Computed values

| Compound | Space group | Case | Theory | Result |
|---|---|---|---|---|
| MgBeSi2As4 | No. 82 | - | HSE06 with spin–orbit coupling | undoped thermopower at 900 K with ∇T along a -293 uV/K; undoped thermopower at 900 K with ∇T along c -82 uV/K |
| C12H12N10O10S2Zn | No. 2 | - | r2SCAN+rVV10 shifted to the HSE06 gap | absorption threshold for vertical transitions at α = 1 μm⁻¹ 5.11 eV; calculated onset–gap separation (E_onset − E_gap) 0.12 eV; absorption threshold for vertical transitions at α = 10 μm⁻¹ 5.57 eV; direct-transition absorption coefficient α(589 nm) 0.00 per μm; photovoltaic efficiency limit of a 0.5 μm film from direct optical transitions 0.0 % |
| ordered Mg0.5Zn1.5Rh | No. 11 | - | r2SCAN | Vzz(Mg) 1.92 ×10²¹ V/m²; electric field gradient asymmetry η at the magnesium nucleus 0.15; magnitude of e²qQ/h at the Mg site 9.24 MHz; position of the highest-frequency peak in the magnesium NQR spectrum 2.76 MHz |
| ScTi2SnN | No. 123 | - | r2SCAN | orbital-resolved DOS at EF for Sc 3d (eV⁻¹ per Sc atom) 0.68; orbital-resolved DOS at EF for Ti 3d (eV⁻¹ per Ti atom) 1.28; orbital-resolved DOS at EF for Sn 5s (eV⁻¹ per Sn atom) 0.019; orbital-resolved DOS at EF for Sn 5p (eV⁻¹ per Sn atom) 0.17; orbital-resolved DOS at EF for N 2p (eV⁻¹ per N atom) 0.10 |
| AgCuZnAl | No. 99 | - | PBEsol | direction-averaged ρλ 11.53 10⁻¹⁶ Ω m²; basal-plane ρλ 10.63 10⁻¹⁶ Ω m²; ρλ along the c-axis 13.85 10⁻¹⁶ Ω m²; Poisson's ratio (Hill) 0.362; longitudinal sound velocity vl (polycrystalline) 4.710 km s⁻¹; vt (polycrystal) 2.189 km s⁻¹ |
| Hf2CuIn | No. 123 | - | PBEsol | density of electronic states g(E) within roughly 0.2 eV on either side of the Fermi level 0.693 states/eV per atom; average electron speed at the Fermi level 3.270 10⁵ m/s; isotropic shear modulus μ (Hill approximation) 44.29 GPa; E_Hill 118.5 GPa; elastic tensor component C11 172.1 GPa; elastic tensor component C12 79.97 GPa |
| Ba2Ag6SnPb | No. 38 | - | SevenNet-0 (machine-learned potential) | volume per atom 27.3 Å³ per atom |
| CaAg2Se2 (11-20) | No. 164 | 8.6 Å film | mBEEF | E_vac − E_CBM 3.66 eV |